Simulation summary

FeCoPd3Ge3 (P-31m), double counting: fixed, bands: r2scan, kelvin: 600 by r2SCAN+DMFT at 600 K with a fixed double counting -> magnetic-ion share of the DMFT DOS at the gap edge where that share is smaller (0 if gapless or if a wide band sets the gap) 0.00 %
RbNiAs (C2/m) by PBEsol+DMFT at 600 K with a fixed double counting -> magnetic-ion share of the DMFT DOS at the gap edge where that share is smaller (0 if gapless or if a wide band sets the gap) 0.00 %
TiNb5C4 (R-3m), double counting: fixed, bands: r2scan, kelvin: 600 by r2SCAN+DMFT at 600 K with a fixed double counting -> magnetic-ion share of the DMFT DOS at the gap edge where that share is smaller (0 if gapless or if a wide band sets the gap) 0.00 %
Nb3Cr3C (Fd-3m) by PBEsol+DMFT at 600 K with a fixed double counting -> magnetic-ion share of the DMFT DOS at the gap edge where that share is smaller (0 if gapless or if a wide band sets the gap) 0.00 %, site-averaged persistent magnetic moment μ_Cr in DMFT 0.20 Bohr magnetons
MgTi2O4 (R3m) by r2SCAN+DMFT at 600 K -> magnetic-ion share of the DMFT DOS at the gap edge where that share is smaller (0 if gapless or if a wide band sets the gap) 0.00 %
CoZn3 (P6_3/mmc), double counting: fixed, kelvin: 600 by r2SCAN+DMFT at 600 K with a fixed double counting -> magnetic-ion share of the DMFT DOS at the gap edge where that share is smaller (0 if gapless or if a wide band sets the gap) 0.00 %
Ca3TiN3 (Cmcm), u: 6.5, double counting: fixed, bands: pbesol, kelvin: 600 by PBEsol+DMFT at 600 K with U = 6.5 eV and a fixed double counting -> magnetic-ion share of the DMFT DOS at the gap edge where that share is smaller (0 if gapless or if a wide band sets the gap) 0.00 %
Nd2Fe15Co2 (R-3m), u: 7.1, double counting: fixed, bands: r2scan, kelvin: 600 by r2SCAN+DMFT at 600 K with U = 7.1 eV and a fixed double counting (remark: 4f levels left out) -> magnetic-ion share of the DMFT DOS at the gap edge where that share is smaller (0 if gapless or if a wide band sets the gap) 0.00 %